RPA@r2SCAN predicts that the Zr-Pt-Ni-Zn compound ZrPtNiZn in I-4m2, No. 119 has a formation energy of -0.65 eV/atom.
r2SCAN predicts that Pb3B2O6 in P-1, No. 2 has a formation energy of -1.87 eV/atom.
r2SCAN+U gives MnFe2CrO6 (manganese iron chromium oxide) in P1, No. 1 a formation energy of -1.93 eV/atom.
r2SCAN predicts that CaNiZnSi2 in I-4m2 has a formation energy of -0.49 eV/atom.
r2SCAN predicts that the Mn-Co-Ga compound Mn2CoGa3 in P4/mmm, No. 123 has a formation energy of -0.20 eV/atom.
SevenNet-0 (machine-learned potential) predicts that the Ru-Ni-Pt compound RuNiPt4 in Amm2, No. 38 has a formation energy of 0.02 eV/atom.
HSE06 predicts that MgPt4PdSb (magnesium platinum palladium antimonide) in P4/mmm, No. 123 (remark: doubtful: it includes the strain energy of another functional's geometry) has a formation energy of -0.66 eV/atom.
r2SCAN predicts that the Lu-Pt compound Lu3Pt4 in R-3, No. 148 has a formation energy of -1.32 eV/atom.
MS0 predicts that copper(II) stannate in Pmma, No. 51 (remark: doubtful: it includes the strain energy of another functional's geometry) has a formation energy of -1.18 eV/atom.
SCAN predicts that CdI2-type vanadium dichloride in P-3m1, No. 164 has a formation energy of -1.78 eV/atom. Experimentally, VCl2 (P-3m1) has a formation enthalpy of -452 kJ/mol, or -1.562 eV/atom.
SevenNet-l3i5 (machine-learned potential) predicts that LiNbO3-type ZnSnO3 in R3c has a formation energy of -1.52 eV/atom.
r2SCAN gives the Sc-Au-Ga compound Sc2Au3Ga5 in Cmc2_1, No. 36 a formation energy of -0.56 eV/atom.
PET-OMAD-S (machine-learned potential) gives TiRuAuSn in I-4m2 a formation energy of -0.31 eV/atom.
r2SCAN gives InAlAsBi in P-4m2, No. 115 a formation energy of -0.21 eV/atom.
r2SCAN gives Ca2SnRuO6 (calcium tin ruthenium oxide) in P2_1/c, No. 14 a formation energy of -2.25 eV/atom.
r2SCAN+U predicts that K2MnCl2F4 in I4/mmm has a formation energy of -2.49 eV/atom.
MACE-MPA-0 (machine-learned potential) predicts that LiH3N3C3O3Cl in R3m, No. 160 has a formation energy of -1.00 eV/atom.
revTPSS predicts that BaMn2P2 (barium manganese phosphide) in I4/mmm, No. 139 has a formation energy of -0.82 eV/atom.
r2SCAN gives CdCa2O2Cl2 in C2/m, No. 12 a formation energy of -2.45 eV/atom.
GAM gives Ni2Co3GeSi4 in Amm2, No. 38 a formation energy of -0.80 eV/atom.
r2SCAN+rVV10 predicts that InPaI6 in C2/m has a formation energy of -0.91 eV/atom.
r2SCAN predicts that CsCoIO6 in P312 has a formation energy of -0.91 eV/atom.
r2SCAN+rVV10 predicts that YSiTe3 in P-31m, No. 162 has a formation energy of -0.90 eV/atom.
r2SCAN predicts that Sr2MgPuS5 (strontium magnesium plutonium sulfide) in Cmc2_1, No. 36 has a formation energy of -2.04 eV/atom.